La6ZnGa3 in P21/m; r²SCAN; field gradient Vzz (Zn) 1.87 ×10²¹ V/m²; field gradient's asymmetry (Zn) 0.91; quadrupole coupling size (Zn) 5.53 MHz; highest NQR line (Zn) 1.48 MHz
manganese(II) chromate (MnCrO4) in Cmcm, #63; r2SCAN+U; field gradient Vzz (Mn) 1.87 ×10²¹ V/m²; field gradient's asymmetry (Mn) 0.48; quadrupole coupling size (Mn) 14.9 MHz; highest NQR line (Mn) 4.29 MHz; field gradient Vzz (Cr) -0.91 ×10²¹ V/m²; field gradient's asymmetry (Cr) 0.06
Th2RuPt3Si4 (thorium ruthenium platinum silicide) in P-4m2, #115; r²SCAN; field gradient Vzz (Th) 11.9 ×10²¹ V/m²; quadrupole coupling size (Th) 895 MHz; highest NQR line (Th) 267 MHz; field gradient Vzz (Ru) -13.0 ×10²¹ V/m²; field gradient's asymmetry (Ru) 0.00
Ca2YAg in P4mm; r²SCAN; field gradient Vzz (Y) 1.32 ×10²¹ V/m²; field gradient's asymmetry (Y) 0.00; field gradient Vzz (Ag) 0.47 ×10²¹ V/m²; field gradient's asymmetry (Ag) 0.00
Ca4AgGa in C2/c; r²SCAN; field gradient Vzz (Ag) 7.92 ×10²¹ V/m²; field gradient's asymmetry (Ag) 0.11; field gradient Vzz (Ga) 5.75 ×10²¹ V/m²; field gradient's asymmetry (Ga) 0.37; quadrupole coupling size (Ga) 23.8 MHz; highest NQR line (Ga) 12.1 MHz
Tl3AgS2 (thallium silver sulfide) in C2/m, #12; r2SCAN+rVV10; field gradient Vzz (Ag) -2.59 ×10²¹ V/m²; field gradient's asymmetry (Ag) 0.01
Ag2In2SnS6 (silver indium tin sulfide) in C2/m, #12; r²SCAN; field gradient Vzz (Sn) 1.72 ×10²¹ V/m²; field gradient's asymmetry (Sn) 0.83
TlCmTe2 in R-3m, #166; r2SCAN+rVV10; field gradient Vzz (Tl) -2.80 ×10²¹ V/m²; field gradient's asymmetry (Tl) 0.00; field gradient Vzz (Te) 3.61 ×10²¹ V/m²; field gradient's asymmetry (Te) 0.01
LiScGeS3 in P2_1/m, #11; r2SCAN+rVV10; field gradient Vzz (Li) 0.038 ×10²¹ V/m²; field gradient's asymmetry (Li) 0.01; quadrupole coupling size (Li) 0.036 MHz; highest NQR line (Li) 0.018 MHz; field gradient Vzz (Sc) -0.38 ×10²¹ V/m²; field gradient's asymmetry (Sc) 0.13
C14H12BF2NO2 in Cc, #9; r2SCAN+rVV10; field gradient Vzz (B) -0.182 ×10²¹ V/m²; field gradient's asymmetry (B) 0.94; quadrupole coupling size (B) 0.178 MHz; highest NQR line (B) 0.101 MHz; field gradient Vzz (N) 3.23 ×10²¹ V/m²; field gradient's asymmetry (N) 0.67
Fr2WI6 in Fm-3m; r2SCAN+U+rVV10; field gradient Vzz (Fr) 2.26 ×10²¹ V/m²; field gradient's asymmetry (Fr) 0.00; field gradient Vzz (W) 27.9 ×10²¹ V/m²; field gradient's asymmetry (W) 0.01; field gradient Vzz (I) 43.0 ×10²¹ V/m²; field gradient's asymmetry (I) 0.22
Ba2Ca(PO4)2 in C2/m, #12; r²SCAN; field gradient Vzz (Ba) 8.55 ×10²¹ V/m²; field gradient's asymmetry (Ba) 0.85; quadrupole coupling size (Ba) 48.8 MHz; highest NQR line (Ba) 27.2 MHz; field gradient Vzz (Ca) 12.2 ×10²¹ V/m²; field gradient's asymmetry (Ca) 0.22
HfZr3BN3 in Pm-3m, #221; r²SCAN; field gradient Vzz (N) 1.24 ×10²¹ V/m²; field gradient's asymmetry (N) 0.00; quadrupole coupling size (N) 0.615 MHz; highest NQR line (N) 0.461 MHz
HgIn2ThBr6 (mercury indium thorium bromide) in P1, #1; r2SCAN+rVV10; field gradient Vzz (Th) 6.94 ×10²¹ V/m²; field gradient's asymmetry (Th) 0.66; quadrupole coupling size (Th) 522 MHz; highest NQR line (Th) 146 MHz
ScOsB2 in Pnma; r²SCAN; field gradient Vzz (Sc) 1.31 ×10²¹ V/m²; field gradient's asymmetry (Sc) 0.70; quadrupole coupling size (Sc) 6.98 MHz; highest NQR line (Sc) 1.42 MHz; field gradient Vzz (B) -0.57 ×10²¹ V/m²
Sc3RhPd2Sn3 in P-62m; r²SCAN; field gradient Vzz (Sc) 0.51 ×10²¹ V/m²; field gradient's asymmetry (Sc) 0.84; quadrupole coupling size (Sc) 2.73 MHz; highest NQR line (Sc) 0.541 MHz; field gradient Vzz (Rh) 9.78 ×10²¹ V/m²; field gradient's asymmetry (Rh) 0.00
Y2ScAs2 (yttrium scandium arsenide) in P4/mbm, #127; r²SCAN; field gradient Vzz (Y) -1.69 ×10²¹ V/m²; field gradient's asymmetry (Y) 0.56; field gradient Vzz (Sc) -1.94 ×10²¹ V/m²; field gradient's asymmetry (Sc) 0.00; quadrupole coupling size (Sc) 10.3 MHz; highest NQR line (Sc) 2.21 MHz
PdAuGe2 (palladium gold germanide) in P-3m1, #164; r²SCAN; field gradient Vzz (Pd) -4.57 ×10²¹ V/m²; field gradient's asymmetry (Pd) 0.00; quadrupole coupling size (Pd) 73.0 MHz; highest NQR line (Pd) 21.9 MHz; field gradient's asymmetry (Ge) 0.00
LaVSn in P4/nmm; r²SCAN; field gradient Vzz (La) 3.62 ×10²¹ V/m²; field gradient's asymmetry (La) 0.00; quadrupole coupling size (La) 18.0 MHz; highest NQR line (La) 3.87 MHz; field gradient Vzz (V) -1.75 ×10²¹ V/m²; field gradient's asymmetry (V) 0.00
intermetallic NiAu4Zn5 in P4/mmm, #123; r²SCAN; field gradient Vzz (Ni) -0.13 ×10²¹ V/m²; field gradient's asymmetry (Ni) 0.00; quadrupole coupling size (Ni) 0.508 MHz; highest NQR line (Ni) 0.254 MHz
YAg5Se4 (yttrium silver selenide) in Immm, #71; r²SCAN; field gradient Vzz (Y) 1.63 ×10²¹ V/m²; field gradient's asymmetry (Y) 0.24
ReSi in P213; r²SCAN; field gradient Vzz (Re) -4.71 ×10²¹ V/m²; field gradient's asymmetry (Re) 0.00; quadrupole coupling size (Re) 221 MHz; highest NQR line (Re) 66.3 MHz; field gradient Vzz (Si) -3.43 ×10²¹ V/m²; field gradient's asymmetry (Si) 0.00
Na3Fe2Se4 (sodium iron selenide) in Pnma, #62; r²SCAN; field gradient Vzz (Fe) 8.44 ×10²¹ V/m²; field gradient's asymmetry (Fe) 0.21
MnV3S6 (manganese vanadium sulfide) in P6_322, #182; r²SCAN; field gradient Vzz (Mn) -2.30 ×10²¹ V/m²; field gradient's asymmetry (Mn) 0.09; quadrupole coupling size (Mn) 18.4 MHz; highest NQR line (Mn) 5.51 MHz; field gradient Vzz (S) -3.32 ×10²¹ V/m²; field gradient's asymmetry (S) 0.72
intermetallic Ca2Cu3AgGa4 in P-4m2, #115; r²SCAN; field gradient Vzz (Ca) 1.10 ×10²¹ V/m²; field gradient's asymmetry (Ca) 0.07; quadrupole coupling size (Ca) 1.09 MHz; highest NQR line (Ca) 0.233 MHz
α-mercury(I) molybdate in C2/c, #15; r2SCAN+rVV10; field gradient Vzz (Mo) -9.00 ×10²¹ V/m²; field gradient's asymmetry (Mo) 0.70; quadrupole coupling size (Mo) 4.79 MHz; highest NQR line (Mo) 1.33 MHz
intermetallic NbPd12Cu3 in P4/mmm, #123; r²SCAN; field gradient Vzz (Nb) -1.19 ×10²¹ V/m²; field gradient's asymmetry (Nb) 0.00; quadrupole coupling size (Nb) 9.20 MHz; highest NQR line (Nb) 1.53 MHz
SrNi3Ti4O12 (strontium nickel titanium oxide) in Im-3, #204; r2SCAN+U; field gradient Vzz (Sr) 0.00 ×10²¹ V/m²; field gradient Vzz (Ni) 17.3 ×10²¹ V/m²; field gradient's asymmetry (Ni) 0.07; quadrupole coupling size (Ni) 67.8 MHz; highest NQR line (Ni) 33.9 MHz; field gradient Vzz (Ti) 0.10 ×10²¹ V/m²
TiVH4 (titanium vanadium hydride) in P4/mmm, #123; r²SCAN; field gradient Vzz (Ti) 0.76 ×10²¹ V/m²; field gradient's asymmetry (Ti) 0.00; quadrupole coupling size (Ti) 4.51 MHz; highest NQR line (Ti) 0.967 MHz; field gradient Vzz (V) -0.58 ×10²¹ V/m²; field gradient's asymmetry (V) 0.00
Cu2MnF8 (copper manganese fluoride) in Fmm2, #42; r2SCAN+U; field gradient Vzz (Mn) -3.91 ×10²¹ V/m²; field gradient's asymmetry (Mn) 0.12; quadrupole coupling size (Mn) 31.2 MHz; highest NQR line (Mn) 9.33 MHz
CrTi2Se4 (chromium titanium selenide) in C2/m, #12; r²SCAN; field gradient Vzz (Cr) -2.59 ×10²¹ V/m²; field gradient's asymmetry (Cr) 0.35; quadrupole coupling size (Cr) 9.40 MHz; highest NQR line (Cr) 4.80 MHz; field gradient Vzz (Ti) 1.72 ×10²¹ V/m²; field gradient's asymmetry (Ti) 0.39
SrIrSn2Ge (strontium iridium tin germanide) in I4mm, #107; r²SCAN; field gradient Vzz (Sr) 1.52 ×10²¹ V/m²; field gradient's asymmetry (Sr) 0.00; quadrupole coupling size (Sr) 11.2 MHz; highest NQR line (Sr) 1.87 MHz; field gradient Vzz (Sn) 29.4 ×10²¹ V/m²; field gradient's asymmetry (Sn) 0.14